Computed values

compound	space group	system	functional	result
Ga2Se2S	Cc	electrons	r2SCAN + SOC	maximum PF/τ at room temperature 3.1 ×10¹⁰ W/(m K² s); maximum PF/τ at 600 K 19 ×10¹⁰ W/(m K² s); maximum PF/τ at 900 K 39 ×10¹⁰ W/(m K² s)
Fe-Pd compound FePd7	Fm-3m	+1.5% biaxial strain parallel to (110)	SevenNet-0 (machine-learned potential)	E(ε) − E(0) 4.921 meV/atom; mean in-plane stress (negative in compression) 3.430 GPa
KSrBO3	P63/mmc	-	DFT (r2SCAN)	band gap Eg neglecting spin-orbit coupling (r2SCAN) 3.46 eV
CdHfSiO5	C2/c	-	DFT (r2SCAN)	enthalpy of formation -2.9 eV per atom